Simulation summary

intermetallic SrAu3In4 [No. 123] by DFT-r2SCAN -> main component Vzz of the EFG tensor at Sr 4.87 ×10²¹ V/m², asymmetry parameter η of the Sr EFG tensor 0.00, Sr NQCC (absolute value) 35.9 MHz, highest nuclear quadrupole resonance frequency of strontium 5.99 MHz, main component Vzz of the EFG tensor at In 2.20 ×10²¹ V/m², asymmetry parameter η of the In EFG tensor 0.69
intermetallic La8Zn2Ga [No. 12] by DFT-r2SCAN -> main component Vzz of the EFG tensor at Zn 0.60 ×10²¹ V/m², asymmetry parameter η of the Zn EFG tensor 0.45, Zn NQCC (absolute value) 1.76 MHz, highest nuclear quadrupole resonance frequency of zinc 0.510 MHz, main component Vzz of the EFG tensor at Ga -1.72 ×10²¹ V/m², asymmetry parameter η of the Ga EFG tensor 0.06
niobium nickel germanide Nb2NiGe2 [No. 12] by DFT-r2SCAN -> main component Vzz of the EFG tensor at Ni 2.52 ×10²¹ V/m², asymmetry parameter η of the Ni EFG tensor 0.31, Ni NQCC (absolute value) 9.87 MHz, highest nuclear quadrupole resonance frequency of nickel 5.01 MHz
Cs2AgP2O7 [No. 9] by DFT-r2SCAN -> main component Vzz of the EFG tensor at Ag 2.54 ×10²¹ V/m², asymmetry parameter η of the Ag EFG tensor 0.57